First-principles data

## Ir-Al compound Ir4Al (I4/m)
r2SCAN meta-GGA results
net moment: 0.00 μB/formula unit

## LiNb3O8 (lithium niobium oxide) (P2_1/c)
r2SCAN meta-GGA results
net moment: 0.00 μB/formula unit

## Rb2Cr2Al2O7 (rubidium chromium aluminum oxide) (P-3m1)
PBE+U results
net moment: 0.00 μB/formula unit

## Pb2TeI2 (R-3m)
HSE06+D3 results
net moment: 0.00 μB/formula unit

## BiFeS3 (bismuth iron sulfide) (R3m)
DFT (PBEsol) results
remark: doubtful; another spin order may be lower
net moment: 2.69 μB/formula unit

## In3AsSe2Br2 (Imm2)
r2SCAN+rVV10 results
net moment: 0.00 μB/formula unit

## NaYMnWO6 (P-1)
r2SCAN meta-GGA results
net moment: 0.00 μB/formula unit

## Sc2Hf9N12 (scandium hafnium nitride) (R-3m)
r2SCAN meta-GGA results
net moment: 0.00 μB/formula unit

## Li2MgO2 (lithium magnesium oxide) (P2_1/c)
r2SCAN meta-GGA results
net moment: 0.00 μB/formula unit

## InBr (indium bromide) (Pnma)
DFT (PBE) results
net moment: 0.00 μB/formula unit

## Fe-Al-Sn compound Fe3Al2Sn (P-3m1)
r2SCAN+SOC results
remark: another spin order may be lower
net moment: 5.10 μB/formula unit

## Ba4Sn3MoO12 (I4/mmm)
r2SCAN+U results
net moment: 0.00 μB/formula unit